formula & symmetry & system & functional & remark & result \\
\hline
CsAg5Te3 & P42/mnm & Sr on Ag's site, site 4g at 0.18 0.82 0 & DD-RSH-CAM & - & (+1/0) CTL above the VBM 0.67 eV; (+1/0) CTL below the CBM 0.01 eV \\
Bi(HSeO3)(SeO3) & Cc & O vacancy, site 4a at 0.22 0.33 0.62 & DD-RSH-CAM & - & (+2/+1) CTL above the VBM 2.31 eV; (+2/+1) CTL below the CBM 3.87 eV; (+1/0) CTL above the VBM 2.88 eV; (+1/0) CTL below the CBM 3.30 eV \\
K2LiAlH6 & R-3m, no. 166 & point defect Dy_{Li} & HSE06 & 4f levels left out & (+2/+1) CTL above the VBM 2.11 eV; (+2/+1) CTL below the CBM 1.58 eV; (+1/0) CTL above the VBM 2.85 eV; (+1/0) CTL below the CBM 0.83 eV \\
BiB2O4F & P3_2, no. 145 & point defect S_{F} & HSE06 & - & (0/−1) CTL above the VBM 2.25 eV; (0/−1) CTL below the CBM 3.70 eV \\
HfZr3O8 & I-42m, no. 121 & point defect Zr_{i} & DD-RSH-CAM & further charges may be stable & (+4/+2) CTL above the VBM 4.30 eV; (+4/+2) CTL below the CBM 2.52 eV; (+2/+1) CTL above the VBM 4.88 eV; (+2/+1) CTL below the CBM 1.94 eV; (+1/0) CTL above the VBM 5.04 eV; (+1/0) CTL below the CBM 1.78 eV \\
wurtz-stannite AgCd2GaS4 & - & point defect Li_{Cd} & r²SCAN with HSE06 band edges & - & (0/−1) CTL above the VBM 0.49 eV; (0/−1) CTL below the CBM 1.73 eV \\
Ca3SiO & Imma, no. 74 & point defect F_{O} & r²SCAN with HSE06 band edges & - & (+1/0) CTL above the VBM 0.59 eV; (+1/0) CTL below the CBM 0.00 eV \\
RbNaZn2P2 & P-3m1, no. 164 & point defect C_{P} & r²SCAN with HSE06 band edges & - & (0/−1) CTL above the VBM 0.39 eV; (0/−1) CTL below the CBM 1.22 eV \\
orthorhombic SiS2 & - & point defect P_{Si} & HSE06 & - & (+1/0) CTL above the VBM 2.21 eV; (+1/0) CTL below the CBM 1.63 eV; (0/−1) CTL above the VBM 2.33 eV; (0/−1) CTL below the CBM 1.51 eV \\
wurtzite-derived Mg2PN3 & - & point defect C_{N}, site 4a: 0 0.39 0.12 & HSE06 & - & (0/−1) CTL above the VBM 1.52 eV; (0/−1) CTL below the CBM 3.54 eV \\
NaPO3NH3 & P6_3, no. 173 & point defect H_{i} & DD-RSH-CAM & - & (+1/−1) CTL above the VBM 6.32 eV; (+1/−1) CTL below the CBM 3.67 eV \\
beta-Si3N4 & P63/m & Si on N's site next to interstitial O & PBE0 & Si_N–O_i(+3) can rearrange into a lower defect; the host may rearrange around Si_N–O_i(+3); Si_N–O_i(+1) can rearrange into a lower defect; the host may rearrange around Si_N–O_i(+1); Si_N–O_i can rearrange into a lower defect & (+3/+1) CTL above the VBM 1.42 eV \\
ZnGa2S4 & P-42m, no. 111 & point defect Eu_{Zn} & r²SCAN with HSE06 band edges & - & (+1/0) CTL above the VBM 1.06 eV; (+1/0) CTL below the CBM 2.12 eV \\
monoclinic AlNbO4 & C2/m, no. 12 & point defect Si_{Al} & r²SCAN with HSE06 band edges & further charges may be stable & (+1/0) CTL above the VBM 4.40 eV \\
B3 BeS & - & point defect Cu_{i} & r²SCAN with HSE06 band edges & further charges may be stable & (+1/−1) CTL above the VBM 3.85 eV; (+1/−1) CTL below the CBM 0.24 eV \\
pseudobrookite-type MgTi2O5 & - & point defect V_{O}, Wyckoff site 8f, x = 0, y = 0.05, z = 0.11 & r²SCAN with HSE06 band edges & further charges may be stable & (+2/+1) CTL above the VBM 3.70 eV; (+2/+1) CTL below the CBM 0.79 eV \\